{"formula": "Cs₂SrU₃Se₈", "sg": "R3m", "xc": "r2SCAN+rVV10", "me* (∥ ab) [m₀]": 2.2}
{"formula": "Y₃MoO₇", "sg": "C222₁", "xc": "r2SCAN+U", "effective mass of electrons along the crystallographic c axis [m₀]": 0.80, "electron effective mass along b [m₀]": 1.4, "electron effective mass along a [m₀]": 1.9}
{"formula": "Ba₂PaAmO₆", "sg": "R3̄m", "xc": "DFT (r2SCAN)", "me* (∥ ab) [m₀]": 8.6, "effective mass of electrons along the crystallographic c axis [m₀]": 29}
{"formula": "Cr(NH₃)₂F₃", "sg": "C2/m", "xc": "r2SCAN+U+rVV10", "electron effective mass along b [m₀]": 0.56, "electron effective mass perpendicular to the bc plane [m₀]": 19}
{"formula": "C₁₅H₁₆N₂O₅S", "sg": "P1̄", "xc": "r2SCAN+rVV10", "electron mass 3° off the [101] direction [m₀]": 7.8}
{"formula": "BaCa₂MgTe₄", "sg": "Cmcm", "xc": "r2SCAN+rVV10", "electron effective mass along a [m₀]": 0.26, "electron effective mass along b [m₀]": 0.52, "effective mass of electrons along the crystallographic c axis [m₀]": 0.63}
{"formula": "Cs(HF)(H₂PO₄)", "sg": "Pbca", "xc": "DFT (r2SCAN)", "electron effective mass along b [m₀]": 0.51, "effective mass of electrons along the crystallographic c axis [m₀]": 0.51, "electron effective mass along a [m₀]": 0.52}
{"formula": "AgMnInTe₃", "sg": "Cm", "xc": "r2SCAN+rVV10", "electron effective mass along b [m₀]": 0.17, "electron mass 16° off the [101̄] direction [m₀]": 0.26, "electron mass 30° off the [101] direction [m₀]": 0.38}
{"formula": "CsLiSO₃·2H₂O", "sg": "Cm", "xc": "DFT (r2SCAN)", "electron effective mass along a direction 3° from [001] [m₀]": 0.59, "electron effective mass along b [m₀]": 1.6, "mn* at 3° to the bc-plane normal [m₀]": 5.2}
{"formula": "C₅H₆N₆", "sg": "P2/c", "xc": "r2SCAN+rVV10", "electron effective mass along b [m₀]": 4.1, "effective mass of electrons at an angle of 15° to the crystallographic a axis [m₀]": 7.2, "electron effective mass at 15° from the normal to the ab plane [m₀]": 22}
{"formula": "Al(OH)2I·2H2O", "sg": "C2/c", "xc": "r2SCAN+rVV10", "effective mass of electrons at an angle of 17° to the crystallographic a axis [m₀]": 0.37, "electron effective mass at 17° from the normal to the ab plane [m₀]": 0.40, "electron effective mass along b [m₀]": 0.42}
{"formula": "KTl₃Be₂F₈", "sg": "P3̄m1", "xc": "DFT (r2SCAN)", "me* (∥ ab) [m₀]": 0.53, "effective mass of electrons along the crystallographic c axis [m₀]": 0.55}
{"formula": "Li4B9S9", "sg": "P-1", "xc": "DFT (r2SCAN)", "electron effective mass along a direction 11° from [001] [m₀]": 1.6, "electron mass 20° off the [11̄0] direction [m₀]": 2.7, "electron effective mass at 24° from the normal to the ac plane [m₀]": 3.8}
{"formula": "Fr₅OsO₆", "sg": "C2/m", "xc": "DFT (r2SCAN)", "electron effective mass along [101] [m₀]": 0.94, "electron effective mass along b [m₀]": 3.6, "electron mass 2° off the [101̄] direction [m₀]": 4.5}
{"formula": "C16H8O10V2", "sg": "I4122", "xc": "r2SCAN+rVV10", "me* (∥ ab) [m₀]": 40, "effective mass of electrons along the crystallographic c axis [m₀]": 3.1}
{"formula": "HgAu₂Se₂", "sg": "C2/m", "xc": "r2SCAN+rVV10", "effective mass of electrons at an angle of 19° to the crystallographic a axis [m₀]": 0.18, "electron effective mass along b [m₀]": 1.2, "electron effective mass at 19° from the normal to the ab plane [m₀]": 1.5}
{"formula": "KPuMo₂O₈", "sg": "P3̄m1", "xc": "DFT (r2SCAN)", "me* (∥ ab) [m₀]": 4.0}
{"formula": "V2(OH)2BrCl", "sg": "P3m1", "xc": "r2SCAN+U+rVV10", "me* (∥ ab) [m₀]": 1.1, "effective mass of electrons along the crystallographic c axis [m₀]": 1.6}
{"formula": "AgAsTeO6", "sg": "P-31c", "xc": "DFT (r2SCAN)", "me* (∥ ab) [m₀]": 0.32, "effective mass of electrons along the crystallographic c axis [m₀]": 0.50}
{"formula": "Na2(NH3)3BC3N3", "sg": "Cmc21", "xc": "r2SCAN+rVV10", "electron effective mass along a [m₀]": 1.3, "effective mass of electrons along the crystallographic c axis [m₀]": 4.6, "electron effective mass along b [m₀]": 4.8}
{"formula": "Na₂N₂O₃·H₂O", "sg": "Pbcm", "xc": "DFT (r2SCAN)", "electron effective mass along b [m₀]": 5.2, "effective mass of electrons along the crystallographic c axis [m₀]": 6.7, "electron effective mass along a [m₀]": 29}
{"formula": "CaCrO4", "sg": "Cmcm", "xc": "DFT (r2SCAN)", "electron effective mass along a [m₀]": 2.9, "effective mass of electrons along the crystallographic c axis [m₀]": 6.5, "electron effective mass along b [m₀]": 8.5}
{"formula": "Ti₂OF₅", "sg": "P3₂21", "xc": "r2SCAN+U", "me* (∥ ab) [m₀]": 2.4, "effective mass of electrons along the crystallographic c axis [m₀]": 3.3}
{"formula": "SrLaCuGaO₅", "sg": "Cm", "xc": "DFT (r2SCAN)", "electron effective mass along a direction 8° from [001] [m₀]": 0.89, "mn* at 8° to the bc-plane normal [m₀]": 0.93}